Compound & Symmetry & Case & Functional & Remark & Result \\
\hline
monoclinic barium bismuth sulfide (Ba4Bi2S) & C2/m & (100) surface, 12.3 Å film & HSE06 & - & surface ionization potential 2.4 eV \\
Ca3Cu2Zn2Sb4 & P-3m1 & - & r²SCAN & - & heat of formation -0.7 eV per atom \\
orthorhombic iron boride (FeB2) & Pmmn & - & r²SCAN & - & logarithmic derivative of the magnetic moment with respect to volume 4.85; bulk modulus (K) 274 GPa \\
pyrite-type MgSe2 & - & S(Se) defect & r²SCAN with HSE06 band edges & - & 0–0 transition energy for hole capture starting from charge state -1 2.13 eV; Franck-Condon shift d_FC for capture of a hole by a center of charge -1 1.01 eV; average phonon energy ⟨ħω⟩ for hole trapping at a defect of charge -1 23 meV; lower bound on the electron–phonon coupling strength (Huang–Rhys S) for hole capture at defect charge -1 44.3; classical NMP hole-capture barrier (initial charge state -1) 0.31 eV; PL peak position for radiative hole capture by the -1 charge state 1.11 eV \\
monoclinic aluminum selenide (Al2Se3) & Cc & Dy(Al) defect, site 4a at 0.03 0.25 0.5 & r²SCAN+rVV10 with HSE06 band edges & - & number of unpaired electrons outside 4f shells in charge state +1 1; number of unpaired electrons outside 4f shells in charge state 0 0.00; number of unpaired electrons outside 4f shells in charge state -2 0.00 \\
Fm-3m Cu(100) on P-43m Cu3VSe4(100) & - & - & r²SCAN+rVV10 & this method failed a lab check: work of separation & work of separation (WoS) 1.09 J m-2 \\
monoclinic BaO8PtS2 & C2/m & conduction electrons & HSE06+SOC & - & thermopower at 900 K for a doping level of 1e+18 cm⁻³ -775 uV/K; thermopower at 900 K for a doping level of 1e+19 cm⁻³ -577 uV/K; thermopower at 900 K for a doping level of 1e+20 cm⁻³ -378 uV/K; thermopower at 900 K for a doping level of 1e+21 cm⁻³ -172 uV/K \\
Pb2Sn2HgS5 & Cm & - & HSEsol & - & calculated minimum direct band gap 0.960 eV \\
Y2RhPdGa4 & Amm2 & - & r²SCAN & - & bare conduction-electron plasma energy E_p 4.37 eV; minimum unscreened plasma energy over polarizations 3.73 eV; lowest plasmon energy 14.00 eV; −Re(ε)/Im(ε) at a wavelength of 633 nm 0.14; solar absorptance of an opaque sample 43 %; visible light transmittance of a 10 nm film 30 % \\
hexagonal Na3Bi & P63/mmc & - & r²SCAN+rVV10 & - & second-order elastic constant C11 43.0 GPa; second-order elastic constant C12 14.0 GPa; second-order elastic constant C13 3.9 GPa; second-order elastic constant C33 47.0 GPa; second-order elastic constant C44 8.6 GPa \\
M'-type LuO4Ta (010) surface & - & terminated by 2 O, with Lu beneath & r²SCAN & - & E_surf 0.8 J m-2 \\
cubic lanthanum palladium antimonide (LaPdSb) & F-43m & - & HSE06 & - & calculated minimum direct band gap 1.34 eV \\
trigonal C6FeKLaN6 (10-12) surface & P-31c & N-terminated, with N (out of C2N), 2 C (out of C2N) and N beneath, from the bulk band edges & r²SCAN & - & surface EA 2.1 eV \\
amorphous Si0.27C0.48N0.1H0.15 (ρ = 2.221 g/cm³) & - & - & r²SCAN+rVV10 & a learned potential made the glass & system pressure -2.2 GPa \\
film of orthorhombic MgTi2O5(001) on tetragonal Ga2Te5(100) & - & - & r²SCAN+rVV10 with HSE06 band edges & - & hole barrier from the film into the substrate -0.57 eV; electron barrier from the substrate into the film 2.39 eV \\
trigonal AsBiGeO6 & P312 & - & r²SCAN & - & ⟨ħω_LO⟩ 59 meV; optical dielectric constant entering the Fröhlich polaron model 4.67; zero-frequency permittivity ε(0) used in polaron modelling 25.7 \\
10H-ZnS & P63mc & In on Zn's site, site 2b at 1/3 2/3 0.1, in the growth that favours it most & r²SCAN with HSE06 band edges & further charges may be stable & defect formation energy ΔH_D,q (q = +1, E_F = E_V) -1.54 eV; defect formation energy ΔH_D,q (q = -1, E_F = E_V) 4.68 eV \\
rhombohedral intermetallic Cr7Mn & R-3m & - & r²SCAN & - & ρ × λ (worst axis) 27.0 ×10⁻¹⁶ Ω m² \\
triclinic lithium vanadium chloride (LiVCl4) & P-1 & - & r²SCAN+U+rVV10 & - & electron effective mass 19.00 m₀ \\
trigonal aluminum tantalum carbide (Al2TaC3) & P-3m1 & - & r²SCAN & - & minimum optical phonon frequency ω_min at the Γ point (imaginary modes negative) 26.71 cm^-1 \\
Mg2Ga2Se2S3 & P-3m1 & at 600 K & r²SCAN+rVV10 & - & percentage ratio of third-order to harmonic forces under classical thermal sampling 26; percentage contribution of four-phonon processes to the scattering of heat-carrying phonons 14; off-diagonal contribution to lattice thermal conductivity in percent 7 \\
trigonal AgCs3O8Te2 & P-3m1 & - & r²SCAN & - & electron effective mass 0.48 m₀ \\
orthorhombic intermetallic SrPtCuIn5 & Imm2 & - & r²SCAN & - & perceptual lightness L* 86; CIE a* 0.00; b* (CIELAB color) 4; chroma C* 4 \\
tetragonal beryllium oxide (BeO) & P4_2/mnm & Co(Be) defect, in the growth that favours it most & r²SCAN with HSE06 band edges & - & energy of defect formation with the Fermi level at the gap centre 1.55 eV \\